Simulation summary

When B₆HfO₁₈Sr₇ (space group No. 148) is calculated with r2SCAN shifted to the HSE06 gap, the static refractive index n(0) is 1.70, the electronic contribution to the dielectric constant is 2.90, the refractive index at 589 nm is 1.72, the birefringence in the long-wavelength limit is 0.007, the optical anisotropy Δn (589 nm) is 0.008 and the Abbe coefficient is 60. We ran r2SCAN on the Co₃Ga₂Gd(11-21) surface (space group No. 191) and found that its surface energy is 1.69 J/m^2. When AgAl₂Zn (space group No. 123) is calculated with PBEsol, the V/N is 15.9 Å³ per atom. We ran MACE-MPA-0+D3(BJ) (machine-learned potential) on Cd2GeSiN4 (space group I-4) and found that its E_f is -0.41 eV/atom. We ran r2SCAN on löllingite (As₂Fe) (absolute temperature 300 K) and found that its frequency at 50% cumulative lattice thermal conductivity is 127 cm⁻¹ and its frequency at 90% cumulative lattice thermal conductivity is 228 cm⁻¹. When BCo₃MnY (space group No. 191) is calculated with r2SCAN, the normalized volume derivative of the magnetic moment, (V/M)(dM/dV) is 1.18 and the B is 134 GPa. When F₇YZr (space group No. 4) is calculated with r2SCAN, the yttrium electric field gradient (V_zz) is 4.55 ×10²¹ V/m², the EFG asymmetry (Y) is 0.49, the zirconium electric field gradient (V_zz) is -2.08 ×10²¹ V/m², the EFG asymmetry (Zr) is 0.98, the absolute value of eQV_zz/h at the zirconium nucleus is 8.86 MHz and the highest NQR transition frequency for Zr is 2.35 MHz. We ran HSE06+BSE on NaO₅PZr (space group No. 15) (under biaxial strain of +2.4% in the (001) plane) and found that its lowest direct exciton binding energy is 1.442 eV, its photon energy of the first optically allowed exciton resonance is 4.865 eV, its absorption edge at α = 10 μm⁻¹ is 4.733 eV, its optical reflectivity at a wavelength of 589 nm is 9.661 % and its refractive index at 589 nm is 1.902. When C₁₂H₁₄Br₂N₂Zn (space group No. 15) is calculated with r2SCAN+rVV10, the closest N–H contact distance is 1.02 angstrom, the closest H–C contact distance is 1.08 angstrom, the first-neighbor distance r(C–C) is 1.39 angstrom, the closest N–Zn contact distance is 2.04 angstrom and the closest Zn–Br contact distance is 2.39 angstrom. We ran r2SCAN on BaCo₂In₉ (space group No. 191) and found that its modulus of rigidity is 36.6 GPa, its modulus of elasticity is 92.1 GPa, its Poisson coefficient is 0.26, its crystallographic density D_x is 7.59 g/cc, its B is 63.4 GPa and its universal anisotropic index is 0.06. We ran r2SCAN+U on the Ca₂Mn₃O₈(110) surface (space group No. 12) and found that its surface energy is 1.20 J/m^2. We ran r2SCAN+rVV10 on AsGeSe (space group No. 12) and found that its mean Bader basin volume V_Bader of Ge is 17.2 Å^3, its mean Bader basin volume V_Bader of As is 27.2 Å^3 and its mean Bader basin volume V_Bader of Se is 30.3 Å^3. We ran r2SCAN on 51R-CSi (+1.2% [0001] uniaxial strain) and found that its mean ε_trans is -0.087 %. We ran r2SCAN+rVV10 on the CuC₂H₆SeCl(100) surface (space group No. 14) and found that its surface energy is 0.11 J/m^2. When a cobalt-site vacancy in As₅Co₅Ta₄ (space group No. 82) (at (0.11, 0.71, 0.49), Wyckoff 8g, synthesis conditions most conducive to this defect) is calculated with r2SCAN with HSE06 band edges, the formation energy (E_F = E_g/2) is 0.89 eV. We ran r2SCAN on B₆Ba₇O₁₈Zr (space group No. 148) and found that its electronic contribution to the dielectric constant is 3.14, its lattice contribution to the static dielectric constant is 9.22, its refractive index n is 1.77, its birefringence magnitude is 0.016, its R (below E_g) is 0.078 and its electronic polarizability α_e is 48.1 Å³ per formula unit. When free holes in AlCu₂GaTe₄ (space group No. 121) is calculated with r2SCAN + spin-orbit coupling (remark: The undoped crystal's own electrons and holes change the coefficient by 10 μV/K or more up to 10¹⁸ per cm³ at 600 K and up to 10¹⁹ at 900 K, and the second set's often at heavier doping and lower temperature too. Those values, of which some even have their sign reversed, hang on the gap, and on giving electrons and holes the same relaxation time. r2SCAN usually makes a gap too narrow. HSE06 gives these bands a gap of 0.88 eV), the peak τ-scaled power factor σS²/τ at 600 K under the constraint abs(S) ≥ 100 μV K⁻¹ is 19 ×10¹⁰ W/(m K² s). When AlNi₆Si (space group No. 123) is calculated with r2SCAN, the first-neighbor distance r(Ni–Ni) is 2.44 angstrom, the closest Ni–Si contact distance is 2.44 angstrom and the closest Ni–Al contact distance is 2.47 angstrom. We ran r2SCAN on ScTc₄Zr (space group No. 216) and found that its K_0 is 214 GPa. We ran r2SCAN with HSE06 band edges on chlorine incorporated on the oxygen sublattice in Ba₂O₁₆Zr₇ (space group No. 148) (Wyckoff position 18f (0.01, 0.27, 0.96)) (remark: further charges may be stable) and found that its free-to-bound emission linewidth at room temperature (hole capture in charge state 0) is 0.63 eV. We ran r2SCAN on Hf3FeAl3Si2 (space group P-62m) and found that its closest Fe–Al contact distance is 2.49 angstrom, its closest Al–Si contact distance is 2.56 angstrom and its closest Hf–Fe contact distance is 2.63 angstrom. When Ag₂Pd₅Pt₂ (space group No. 2) is calculated with r2SCAN, the μ_0M is 0.15 T and the spin polarization at the Fermi level is -37 %. When LaCuGaGe2 (space group I-4m2) is calculated with r2SCAN, the optical absorption per unit volume of a small spherical particle in water between 400 and 700 nm is 12 μm²/μm³ and the optical absorption per unit volume of a small spherical particle in water between 700 and 1350 nm is 4.8 μm²/μm³. We ran r2SCAN on Cu_i at the NiGe(001)/Ge(001) interface (areal density 1.03 × 10¹⁴ cm⁻²) (remark: another sort of site lies lower; the contact is strongly strained; an idealized interface; this method failed its lab check) and found that its ΔE_seg (bulk Ge → interface) is -1.93 eV, its impurity segregation energy (interface minus bulk NiGe) is -1.10 eV and its energy to move the dopant from the germanium interior to the NiGe interior is -0.82 eV. When B₂Co₂N₃Y₃ (space group No. 139) is calculated with r2SCAN, the number of 4d electrons per yttrium atom in filled states is 1.6, the barycentre of the filled part of the Y 4d band referenced to the Fermi energy is -3.46 eV, the number of 3d electrons per cobalt atom in filled states is 7.9, the barycentre of the filled part of the Co 3d band referenced to the Fermi energy is -1.83 eV, the number of 2p electrons per boron atom in filled states is 2.3 and the barycentre of the filled part of the B 2p band referenced to the Fermi energy is -4.17 eV. We ran r2SCAN+rVV10 on BiLiPd₂ (space group No. 225) and found that its K_0 is 102 GPa. When Be₂Mg₃Se₄Te (space group No. 160) is calculated with HSE06, the E_f is -1.00 eV/atom. We ran r2SCAN+rVV10 on SbBO3 (space group Cc) and found that its elastic stiffness C11 is 93.0 GPa, its elastic stiffness C12 is 26.9 GPa, its elastic stiffness C13 is 17.9 GPa, its elastic stiffness C22 is 126 GPa, its elastic stiffness C23 is 26.4 GPa and its elastic stiffness C33 is 27.1 GPa. We ran r2SCAN+rVV10 on Cl₄H₄InN (space group No. 88) and found that its closest N–H contact distance is 1.03 angstrom, its closest H–Cl contact distance is 2.31 angstrom and its closest In–Cl contact distance is 2.39 angstrom. When Ag₂KNaSe₂ (space group No. 164) is calculated with r2SCAN+rVV10 shifted to the HSE06 gap, the ordinary index n_o at 589 nm (E ⊥ c) is 2.83 and the refractive index along the c axis at 589 nm is 2.39. When As₄Fe (space group No. 12) is calculated with r2SCAN, the iron phonon band centre is 262 cm⁻¹ and the arsenic phonon band centre is 193 cm⁻¹. When Mo₄SSe₃Te₄ (space group No. 8) (shear strain of +2.4% between the [010] and [100] directions) is calculated with rev-vdW-DF2, the harmonic average of the effective mass of holes over crystal directions is 1.829 mₑ, the elastic strain energy is 0.769 meV atom⁻¹ and the shear stress σ_s is 0.447 GPa.